| crystal | symmetry | functional | result | lab value |
|---|---|---|---|---|
| LiB4Se3 | R-3, #148 | r²SCAN | density ρ 3.59 g/cm3; E_coh per atom 4.54 eV atom⁻¹ | - |
| wurtzite lithium bromide | P63mc, #186 | r²SCAN | density ρ 2.88 g/cm3; E_compound − E_competing phases -922 meV/atom; E_coh per atom 3.20 eV atom⁻¹ | LiBr (Fm-3m): cohesive energy 3.25 eV per atom (from formation heats); LiBr (NaCl structure, Fm-3m): density 3.464 g/cm³ |
| Pd3Ir | Pm-3m, #221 | GGA-PBEsol | density ρ 14.80 g/cm3; average nearest-neighbor distance 2.727 Å; lattice parameter along the a axis 3.857 Å; avg. distance from Pd to its 12 NNs 2.727 Å; avg. distance from Ir to its 12 NNs 2.727 Å | - |
| Si2As2Te | Cmc21, #36 | r²SCAN | density ρ 4.35 g/cm3; E_coh per atom 3.51 eV atom⁻¹ | - |
| marcasite-type nickel diantimonide | - | r²SCAN | density ρ 7.92 g/cm3; E_compound − E_competing phases -22 meV/atom; E_coh per atom 3.44 eV atom⁻¹; N(EF) 0.42 per eV per atom | density 8.01 g/cm³ (marcasite, 298 K) |
| Fe5F14 | Cmmm | r2SCAN+U | density ρ 3.05 g/cm3; E_compound − E_competing phases 49 meV/atom | - |
| Pb5Pd8Li3 | Pm-3m, #221 | r2SCAN+rVV10 | density ρ 11.33 g/cm3; E_compound − E_competing phases 54 meV/atom; E_coh per atom 3.83 eV atom⁻¹; N(EF) 0.40 per eV per atom | - |
| Al20Ti36N21 | P3m1, #156 | r²SCAN | density ρ 4.31 g/cm3; E_compound − E_competing phases 28 meV/atom; E_coh per atom 5.73 eV atom⁻¹; N(EF) 0.43 per eV per atom | - |
| Al2WNb2Ti3 | R3m, #160 | r²SCAN | density ρ 7.11 g/cm3; E_compound − E_competing phases 72 meV/atom; E_coh per atom 5.49 eV atom⁻¹; N(EF) 0.85 per eV per atom | - |
| hafnium silicon telluride | P4/nmm, #129 | r²SCAN | density ρ 8.06 g/cm3; E_compound − E_competing phases -10 meV/atom; E_coh per atom 5.25 eV atom⁻¹; N(EF) 0.22 per eV per atom | density 8.47 g/cm³ (calculated from lattice parameters) |
| Cu3Rh2La | P6/mmm, #191 | r²SCAN | density ρ 9.27 g/cm3; E_coh per atom 4.70 eV atom⁻¹; N(EF) 0.81 per eV per atom | - |
| chlorine dioxide | P-1, #2 | r2SCAN+D4 | density ρ 2.20 g/cm3 | - |
| PtPdSeBr2 | Cm, #8 | r2SCAN+rVV10 | density ρ 7.42 g/cm3; E_compound − E_competing phases 34 meV/atom; E_coh per atom 3.61 eV atom⁻¹ | - |
| OsBe2 | Fd-3m | GGA-PBE | density ρ 11.90 g/cm3; E_coh per atom 5.56 eV atom⁻¹; N(EF) 0.50 per eV per atom | - |
| ThSrF6 | I41/a, #88 | r2SCAN+rVV10 | density ρ 5.69 g/cm3; E_coh per atom 5.91 eV atom⁻¹ | - |
| Zr6ReSb2 | P-62m | r²SCAN | density ρ 8.20 g/cm3; E_compound − E_competing phases 17 meV/atom; E_coh per atom 5.76 eV atom⁻¹; N(EF) 0.81 per eV per atom | - |
| Ta2Hf | P-3m1, #164 | r²SCAN | density ρ 15.50 g/cm3; E_compound − E_competing phases 99 meV/atom; E_coh per atom 7.33 eV atom⁻¹; N(EF) 1.35 per eV per atom | - |
| RhLu3O6 | R-3, #148 | r²SCAN | density ρ 9.24 g/cm3; E_compound − E_competing phases 16 meV/atom; E_coh per atom 6.67 eV atom⁻¹ | - |
| ScBC | Cmcm | r²SCAN | density ρ 3.48 g/cm3; E_coh per atom 6.57 eV atom⁻¹; N(EF) 0.17 per eV per atom | - |
| alpha-tin selenide | - | GGA-PBE | density ρ 5.87 g/cm3; E_compound − E_competing phases -123 meV/atom; E_coh per atom 3.33 eV atom⁻¹ | density 6.179 g/cm³ (273 K), cohesive energy 619 kJ/mol (heats of formation) |
| ThNaS2 | R-3m, #166 | r2SCAN+rVV10 | density ρ 5.65 g/cm3; E_compound − E_competing phases 82 meV/atom; E_coh per atom 5.28 eV atom⁻¹; N(EF) 0.64 per eV per atom | - |
| NaBr·H2O | Pmma, #51 | r2SCAN+rVV10 | density ρ 2.60 g/cm3; E_compound − E_competing phases 6 meV/atom; E_coh per atom 3.38 eV atom⁻¹ | - |
| BiLu2LaO6 | P21/m, #11 | r²SCAN | density ρ 9.06 g/cm3; E_coh per atom 6.34 eV atom⁻¹ | - |
| Bi2TlF7 | Cm, #8 | r²SCAN | density ρ 7.58 g/cm3; E_compound − E_competing phases 47 meV/atom; E_coh per atom 3.72 eV atom⁻¹ | - |
| Pt3LaB2 | P6/mmm, #191 | r²SCAN | density ρ 14.05 g/cm3; E_compound − E_competing phases 269 meV/atom; E_coh per atom 6.13 eV atom⁻¹; N(EF) 0.50 per eV per atom | - |
| NbBC | Cmcm, #63 | r²SCAN | density ρ 6.77 g/cm3; E_coh per atom 7.11 eV atom⁻¹; N(EF) 0.22 per eV per atom | - |
| antimony selenoiodide | Pnma, #62 | r2SCAN+rVV10 | density ρ 5.67 g/cm3; E_compound − E_competing phases -42 meV/atom; E_coh per atom 2.68 eV atom⁻¹ | density 5.8 g/cm³ (single crystal) |
| cesium lithium tungstate | C2221, #20 | r²SCAN | density ρ 4.38 g/cm3; E_compound − E_competing phases -21 meV/atom; E_coh per atom 5.49 eV atom⁻¹ | - |
| α-mercury sulfide | - | r²SCAN | density ρ 7.62 g/cm3; E_coh per atom 1.95 eV atom⁻¹ | density 8.1 g/cm³ (trigonal, red, 293 K); HgS (F-43m): cohesive energy 95 kcal/mol (four-coordinate structure) |
| PtK3H6 | P-3m1, #164 | HSE | density ρ 2.42 g/cm3 | - |
| RhNiFe7 | P1, #1 | r²SCAN | density ρ 8.46 g/cm3; E_compound − E_competing phases 28 meV/atom; E_coh per atom 4.83 eV atom⁻¹; N(EF) 0.49 per eV per atom | - |
| RhMn2V | Fm-3m, #225 | GGA-PBE | density ρ 8.16 g/cm3; E_coh per atom 4.88 eV atom⁻¹; N(EF) 0.44 per eV per atom | - |